HSE06 run on ordered Sn0.5Si0.5O2 (space group I4_1/amd) finished: net magnetic moment μ = 0.0 Bohr magnetons per atom
r2SCAN run on MgP2O6 (space group C2) finished: net magnetic moment μ = 0.0 Bohr magnetons per atom
r2SCAN run on In(SH)S (space group Pmn21) finished: net magnetic moment μ = 0.0 Bohr magnetons per atom
r2SCAN run on ScGeH (space group Cmcm) finished: net magnetic moment μ = 0.0 Bohr magnetons per atom
PBE run on NaLi2Bi intermetallic (space group P6_3/mmc) finished: net magnetic moment μ = 0.0 Bohr magnetons per atom
LDA run on NaHfSe2 (sodium hafnium selenide) (space group P-3m1) finished: net magnetic moment μ = 0.0 Bohr magnetons per atom
r2SCAN run on RbBrCl2 (space group P6222) finished: net magnetic moment μ = 0.0 Bohr magnetons per atom
r2SCAN+rVV10 run on Cs2Rb5Tl2Br9 (cesium rubidium thallium bromide) (space group Amm2) finished: net magnetic moment μ = 0.0 Bohr magnetons per atom
r2SCAN run on NaNi3O6 (sodium nickel oxide) (space group C2/m) finished: net magnetic moment μ = 0.3 Bohr magnetons per atom
r2SCAN+rVV10 run on LiBiTe2 (space group R-3m) finished: net magnetic moment μ = 0.0 Bohr magnetons per atom
r2SCAN run on WMn2B2 (space group P42/mnm) finished: net magnetic moment μ = 0.9 Bohr magnetons per atom
r2SCAN run on SrWO4 (strontium tungsten oxide) (space group P6_222) finished: net magnetic moment μ = 0.0 Bohr magnetons per atom